Computed values

With r2SCAN+rVV10, we obtain for BaReO3Cl3 (Pmn21) a net moment per formula unit of 0.00 μB.
Calculations on CeIr3Al2 (P6/mmm) with DFT-PBE yield a net moment per formula unit of 0.34 μB.
With PBEsol+SOC, we obtain for rhombohedral gadolinium oxyfluoride (remark: other calculations of this phase find no net moment) a total magnetic moment per formula unit of 6.95 Bohr magnetons.
Calculations on Ba2CrWO6 (I4/mmm) with r2SCAN+U yield a net moment of 0.00 μB/formula unit.
With r2SCAN+rVV10, we obtain for zinc-blende beryllium telluride a total magnetic moment per formula unit of 0.00 Bohr magnetons.
With r2SCAN+U, we obtain for CoSi(BO3)2 (R-3) a total magnetic moment per formula unit of 3.0 Bohr magnetons.
With DFT-r2SCAN, we obtain for LiMgCoNiGe2 (P4mm) a net magnetic moment of 0.00 μB per formula unit.
Calculations on Ni3Se8 (R-3) with DFT-r2SCAN yield a total magnetic moment per formula unit of 0.97 μB.
With r2SCANh, we obtain for Tb3AuO6 (P-1) (remark: 4f moments left out) a magnetic moment of 0.00 μB per formula unit.
Calculations on Co2NiPtAl4 (Pmm2) with HISS (remark: another spin order may be lower) yield a magnetic moment of 2.35 μB/formula unit.
With DFT-r2SCAN, we obtain for ZrVP (P-62m) a total magnetic moment of 1.35 μB per formula unit.
With DFT-r2SCAN, we obtain for MnPd5 (Cmmm) (remark: the magnetic order is undecided) a magnetic moment per formula unit of 5.53 μB.